Simulation summary

We ran HSE06 on Ca$_2$RhZn$_3$ (#166) and found that its unit cell volume (hexagonal axes, 18 atoms) is 345.5 Å³ and its volume per atom is 19.20 Å³.
When face-centered cubic gold is calculated with rev-vdW-DF2, the unit cell volume is 70.15 Å³, the number of atoms in the cell is 4 and the volume per atom is 17.54 Å³.
When MoW$_3$ (#10) is calculated with r2SCAN+D3(BJ)-ATM, the unit cell volume is 63.03 Å³, the number of formula units Z is 1 and the volume per atom is 15.76 Å³.
We ran HSE06 on Zn$_{15}$Hf$_{16}$SnO$_{48}$ (#146) and found that its unit cell volume (hexagonal axes, 240 atoms) is 2820 Å³.
We ran PBEsol on LiAg3O2 (Amm2) and found that its unit cell volume is 162.2 Å³, its number of atoms in the cell is 12 and its volume per atom is 13.52 Å³.
We ran r2SCAN+rVV10 on VW3Se8 (P-6m2) and found that its unit cell volume (12 atoms) is 249.2 Å³.
We ran r2SCAN+SOC on Na$_2$KPS$_4$ (#121) and found that its unit cell volume (16 atoms) is 399.3 Å³.
We ran PBEsol on BaAg$_2$SnS$_4$ (#23) and found that its unit cell volume is 388.3 Å³ and its number of formula units Z is 2.
We ran r2SCAN on Mg$_2$FePtO$_6$ (#148) and found that its unit cell volume (hexagonal axes, 30 atoms) is 311.3 Å³.
When Ta3Ru4Zn (R-3m) is calculated with r2SCAN+SOC, the unit cell volume (hexagonal axes, Z = 3) is 361.8 Å³.
When cubic cobalt diselenide (#205) is calculated with SevenNet-0 (machine-learned potential), the unit cell volume is 200.6 Å³ and the number of formula units Z is 4.
We ran r2SCAN on Mg$_4$NiRh$_6$As$_6$ (#119) and found that its unit cell volume is 521.9 Å³, its number of formula units Z is 2 and its volume per atom is 15.35 Å³.
We ran r2SCAN-L on Ti2Ni4ZnAl (P-3m1) and found that its unit cell volume (Z = 1) is 105.3 Å³ and its volume per atom is 13.16 Å³.
We ran PBE on Ag$_2$Sn$_3$ (#164) and found that its unit cell volume (5 atoms) is 126.3 Å³.
We ran HSE06 on Mn$_2$ZnGaGe$_2$ (#63) (remark: doubtful) and found that its unit cell volume is 419.0 Å³ and its number of formula units Z is 4.
When BaCaIr$_2$N$_2$ (#115) is calculated with r2SCAN+SOC, the unit cell volume is 111.4 Å³, the number of formula units Z is 1 and the volume per atom is 18.56 Å³.
When Rb$_2$Zn$_5$O$_6$ (#115) is calculated with HSE06, the unit cell volume is 191.8 Å³ and the number of formula units Z is 1.
We ran r2SCAN+rVV10 on ZnGe3Sb2 (Pmma) and found that its unit cell volume is 314.6 Å³, its number of formula units Z is 2 and its volume per atom is 26.22 Å³.
We ran r2SCAN+U on Tl$_2$MnPdF$_6$ (#139) and found that its unit cell volume is 325.6 Å³ and its number of formula units Z is 2.
We ran PET-OMat-S (machine-learned potential) on MnP-type manganese arsenide (#62) (remark: not the ground state) and found that its unit cell volume (Z = 4) is 113.2 Å³.
We ran r2SCAN+rVV10 on LiYbSb (#62) and found that its unit cell volume is 278.5 Å³ and its number of atoms in the cell is 12.
We ran PET-OMat-S (machine-learned potential) on GeTi$_3$O$_8$ (#5) and found that its unit cell volume is 574.8 Å³ and its number of atoms in the cell is 24.
We ran r2SCAN-L on L12 TaRh$_3$ and found that its unit cell volume (Z = 1) is 58.80 Å³.
We ran r2SCAN on MgCdZn$_2$Te$_4$ (#121) and found that its unit cell volume is 505.3 Å³ and its number of atoms in the cell is 16.